Calculated properties

crystal & space group & method & remark & total spin moment per formula unit [μB] \\
\hline
RbAlSb2 & P2_1, No. 4 & r²SCAN+rVV10 & - & 0.00 \\
Ho4O4S3 & Amm2, No. 38 & r²SCAN+rVV10 & 4f moments left out & 0.00 \\
RaPtO3 & Pnma, No. 62 & DFT (r2SCAN) & - & 0.00 \\
Mn4SnTe5 & C222_1, No. 20 & r²SCAN+rVV10 & - & 5.0 \\
Fe3Ni & Fm-3m, No. 225 & DFT-PBE & - & 8.47 \\
MnRh6CdIn4 & Cmmm, No. 65 & DFT-PBEsol & another spin order may be lower & 4.50 \\
SrZnH4 & Cmc2_1, No. 36 & DFT (r2SCAN) & - & 0.00 \\
Li3GaSiO5 & Pna2_1, No. 33 & hybrid DFT (HSE06) & - & 0.00 \\